Simulation summary

Q: What does r²SCAN+rVV10 shifted to the HSE06 gap give for C14H14ClNO2S (space group P-1)?
A: The principal index of refraction at λ = 589 nm with vibration direction 41° from c is 1.64, the refractive index at 589 nm in a direction 55° from the b axis is 1.88 and the n(589 nm) at 16° from the a axis is 1.96.

Task: estimate the r2SCAN result for Ti4Mn3Au (space group P4/mmm).
Answer: ħω_p (intraband, unscreened) 3.71 eV, lowest-energy plasmon 14.74 eV, percentage of solar radiation absorbed by an opaque slab 42 %, light transmittance τv of a 10 nm layer 18 %, spectral width of the indefinite-permittivity range 0.00 eV and mean imaginary part of the interband dielectric function from 800 to 2500 nm 36

Task: estimate the r2SCAN result for Hf2PtNiGe2 (space group R3m) (on the lattice of Ti2PtNiGe2).
Answer: θD from the mean sound velocity 355.4 K

Q: What does r²SCAN+rVV10 give for La6NiSb2 (space group P-62m)?
A: The La 5d orbital occupancy per atom is 2.3, the DOS-weighted average of E − EF over occupied La 5d states is -1.55 eV, the La 4f orbital occupancy per atom is 0.1, the DOS-weighted average of E − EF over occupied La 4f states is -1.25 eV, the Ni 3d orbital occupancy per atom is 8.8 and the DOS-weighted average of E − EF over occupied Ni 3d states is -1.94 eV.